Calculated properties

Cs2Cu2PdBr6 (space group C2/m) was studied in r2SCAN+rVV10, where its energy above hull equals 17 meV/atom, its cohesive energy equals 3.11 eV/atom and its density equals 4.95 g/cm³.
Within r2SCAN, CaBiO2Cl (space group P21/m) is found to have an energy above hull of 0.0 meV/atom, a cohesive energy of 4.50 eV/atom, a density of 5.31 g/cm³ and a formation energy with spin-orbit coupling of -2.155 eV/atom.
C15H16N2O5S (space group P-1) was studied in r2SCAN+rVV10, where its energy above hull equals 245 meV/atom, its cohesive energy equals 4.87 eV/atom and its density equals 1.49 g/cm³.
Within r2SCAN+rVV10, Rb4Ce3ScTe8 (space group R-3m) is found to have an energy above hull of 16 meV/atom, a cohesive energy of 4.14 eV/atom, a density of 4.96 g/cm³ and a formation energy with spin-orbit coupling of -1.593 eV/atom.
Within r2SCAN+rVV10, SnSeS (space group C2/m) is found to have an energy above hull of 9 meV/atom, a cohesive energy of 3.56 eV/atom, a density of 5.07 g/cm³ and a formation energy with spin-orbit coupling of -0.469 eV/atom.
Within r2SCAN, LiCaGaP2 (space group C2/m) is found to have an energy above hull of 39 meV/atom, a cohesive energy of 3.55 eV/atom and a density of 2.93 g/cm³.
K2MnNb6Cl18 (space group R-3) was studied in r2SCAN+U, where its energy above hull equals 0.0 meV/atom and its density equals 3.54 g/cm³.
Li4PbMnO6 (space group C2) was studied in r2SCAN+U, where its energy above hull equals 31 meV/atom, its density equals 5.51 g/cm³ and its formation energy with spin-orbit coupling equals -1.877 eV/atom.
Within r2SCAN, InRuO4 (space group P21/c) is found to have an energy above hull of 5 meV/atom, a cohesive energy of 4.71 eV/atom and a density of 6.61 g/cm³.
Rb2VCl5F (space group I4mm) was studied in r2SCAN+U+rVV10, where its energy above hull equals 4 meV/atom and its density equals 3.03 g/cm³.
Experiment gives NaPF6(H2O) (orthorhombic) a density of 2.369 g/cm³. Within r2SCAN, NaPF6·H2O (space group Pnna) is found to have an energy above hull of 7 meV/atom, a cohesive energy of 4.00 eV/atom and a density of 2.50 g/cm³.
Within r2SCAN, Rb2BaP2O6 (space group C2/m) is found to have an energy above hull of 31 meV/atom, a cohesive energy of 5.09 eV/atom and a density of 3.91 g/cm³.
As measured, PbAl12O19 (P63/mmc) has a density of 4590 kg/m³. magnetoplumbite-type PbAl12O19 was studied in r2SCAN, where its energy above hull equals 6 meV/atom, its cohesive energy equals 6.30 eV/atom, its density equals 4.68 g/cm³ and its formation energy with spin-orbit coupling equals -3.163 eV/atom.
Within r2SCAN+rVV10, CsRbSnCl6 (space group P312) is found to have an energy above hull of 122 meV/atom, a cohesive energy of 3.17 eV/atom, a density of 2.72 g/cm³ and a formation energy with spin-orbit coupling of -1.734 eV/atom.
Within r2SCAN+rVV10, KSr2AcS4 (space group P2/m) is found to have an energy above hull of 41 meV/atom, a cohesive energy of 4.92 eV/atom, a density of 4.16 g/cm³ and a formation energy with spin-orbit coupling of -2.298 eV/atom.
Within r2SCAN+rVV10, Rb4Na2BiSb (space group P-6m2) is found to have an energy above hull of 1 meV/atom, a cohesive energy of 1.90 eV/atom, a density of 3.60 g/cm³ and a formation energy with spin-orbit coupling of -0.526 eV/atom.
Within r2SCAN, CaLa2ThN4 (space group I4/mmm) is found to have an energy above hull of 15 meV/atom, a cohesive energy of 5.95 eV/atom, a density of 7.08 g/cm³ and a formation energy with spin-orbit coupling of -1.573 eV/atom.
When CsMnCl3·2H2O (Pcca) is measured, the density is 2.84 g/cm³ (293 K, flotation). CsMnCl3·2H2O (space group Pcca) was studied in r2SCAN+U, where its energy above hull equals 0.0 meV/atom and its density equals 2.89 g/cm³.
Within r2SCAN+rVV10, AgCuCl4 (space group C2/c) is found to have an energy above hull of 13 meV/atom, a cohesive energy of 2.77 eV/atom and a density of 3.76 g/cm³.
FrMgVF6 (space group Imma) was studied in r2SCAN+U, where its energy above hull equals 0.0 meV/atom, its density equals 4.87 g/cm³ and its formation energy with spin-orbit coupling equals -3.443 eV/atom.
Mg3MnO4 (space group Cmmm) was studied in r2SCAN+U, where its energy above hull equals 21 meV/atom and its density equals 4.08 g/cm³.
Within r2SCAN+rVV10, C14H9Cl2NO5 (space group P-1) is found to have an energy above hull of 394 meV/atom, a cohesive energy of 5.06 eV/atom and a density of 1.66 g/cm³.
Cs3Cu3Ta2S8 (space group C2) was studied in r2SCAN+rVV10, where its energy above hull equals 6 meV/atom, its cohesive energy equals 4.67 eV/atom, its density equals 4.65 g/cm³ and its formation energy with spin-orbit coupling equals -1.168 eV/atom.
Within r2SCAN+U, K2MgPuCl6 (space group P21/c) is found to have an energy above hull of 29 meV/atom and a density of 3.34 g/cm³.